r2SCAN gives PdPtCu (space group I4mm, no. 107) an energy above hull (E_hull) of 23 meV atom⁻¹, a crystal binding energy relative to isolated atoms of 4.66 eV atom⁻¹, a total DOS at the Fermi energy of 1.15 per eV per atom, a bare Sommerfeld coefficient of 8.10 mJ/(mol K²), a ρ of 14.5 g/cm3 and a spin-orbit-corrected formation energy per atom of -0.106 eV atom⁻¹.
r2SCAN predicts that Co2Ni9Ir (space group P4/mmm, no. 123) has an energy above hull (E_hull) of 33 meV atom⁻¹, a crystal binding energy relative to isolated atoms of 4.85 eV atom⁻¹, a total DOS at the Fermi energy of 1.13 per eV per atom, a bare Sommerfeld coefficient of 31.8 mJ/(mol K²), a ρ of 10.56 g/cm3 and a spin-orbit-corrected formation energy per atom of 0.019 eV atom⁻¹.
r2SCAN+rVV10 gives La6TeSe2S3 (space group C2/m, no. 12) an energy above hull (E_hull) of 14 meV atom⁻¹, a crystal binding energy relative to isolated atoms of 5.83 eV atom⁻¹, a total DOS at the Fermi energy of 0.44 per eV per atom, a bare Sommerfeld coefficient of 12.4 mJ/(mol K²), a ρ of 6.10 g/cm3 and a spin-orbit-corrected formation energy per atom of -2.285 eV atom⁻¹.
r2SCAN predicts that Mg5Sn3 (space group Cmmm, no. 65) has an energy above hull (E_hull) of 125 meV atom⁻¹, a crystal binding energy relative to isolated atoms of 2.41 eV atom⁻¹, a total DOS at the Fermi energy of 0.31 per eV per atom, a bare Sommerfeld coefficient of 5.84 mJ/(mol K²), a ρ of 4.21 g/cm3 and a spin-orbit-corrected formation energy per atom of -0.120 eV atom⁻¹.
r2SCAN+rVV10 gives AgAu2AlTe4 (space group I-42m, no. 121) an energy above hull (E_hull) of 117 meV atom⁻¹, a crystal binding energy relative to isolated atoms of 3.19 eV atom⁻¹, a total DOS at the Fermi energy of 0.61 per eV per atom, a bare Sommerfeld coefficient of 11.44 mJ/(mol K²), a ρ of 7.23 g/cm3 and a spin-orbit-corrected formation energy per atom of -0.118 eV atom⁻¹.
r2SCAN gives ScMgIrPt (space group P4mm, no. 99) an energy above hull (E_hull) of 31 meV atom⁻¹, a crystal binding energy relative to isolated atoms of 5.62 eV atom⁻¹, a total DOS at the Fermi energy of 0.20 per eV per atom, a bare Sommerfeld coefficient of 1.92 mJ/(mol K²), a ρ of 11.81 g/cm3 and a spin-orbit-corrected formation energy per atom of -0.959 eV atom⁻¹.
r2SCAN gives LaPtIn2 (space group Cmcm, no. 63) an energy above hull (E_hull) of 4 meV atom⁻¹, a crystal binding energy relative to isolated atoms of 4.50 eV atom⁻¹, a total DOS at the Fermi energy of 0.67 per eV per atom, a bare Sommerfeld coefficient of 6.28 mJ/(mol K²), a ρ of 9.84 g/cm3 and a spin-orbit-corrected formation energy per atom of -0.890 eV atom⁻¹.
r2SCAN predicts that La8RuGa2 (space group C2/m, no. 12) has an energy above hull (E_hull) of 53 meV atom⁻¹, a crystal binding energy relative to isolated atoms of 4.28 eV atom⁻¹, a total DOS at the Fermi energy of 0.75 per eV per atom, a bare Sommerfeld coefficient of 19.5 mJ/(mol K²) and a ρ of 6.87 g/cm3.
r2SCAN+rVV10 predicts that Ta2NbS6 (space group C2/m, no. 12) has an energy above hull (E_hull) of 20 meV atom⁻¹, a crystal binding energy relative to isolated atoms of 5.85 eV atom⁻¹, a total DOS at the Fermi energy of 0.39 per eV per atom, a bare Sommerfeld coefficient of 8.19 mJ/(mol K²), a ρ of 5.96 g/cm3 and a spin-orbit-corrected formation energy per atom of -1.191 eV atom⁻¹.
r2SCAN gives ErNiAl (space group P-62m) an energy above hull (E_hull) of 8 meV atom⁻¹, a total DOS at the Fermi energy of 0.73 per eV per atom, a bare Sommerfeld coefficient of 5.19 mJ/(mol K²) and a ρ of 8.02 g/cm3.
r2SCAN gives La8Al2Si (space group C2/m, no. 12) an energy above hull (E_hull) of 47 meV atom⁻¹, a crystal binding energy relative to isolated atoms of 4.24 eV atom⁻¹, a total DOS at the Fermi energy of 0.83 per eV per atom, a bare Sommerfeld coefficient of 21.6 mJ/(mol K²) and a ρ of 5.81 g/cm3.
r2SCAN predicts that Fe4Rh5Au (space group P4/mmm, no. 123) has an energy above hull (E_hull) of 1 meV atom⁻¹, a crystal binding energy relative to isolated atoms of 5.12 eV atom⁻¹, a total DOS at the Fermi energy of 0.47 per eV per atom, a bare Sommerfeld coefficient of 11.0 mJ/(mol K²), a ρ of 11.14 g/cm3 and a spin-orbit-corrected formation energy per atom of -0.188 eV atom⁻¹.